crystal  symmetry  theory  cell volume (Z = 2) [Å³]
tetragonal Al₂As₃Ga  I4̄m2  SevenNet-l3i5 (machine-learned potential)  284.9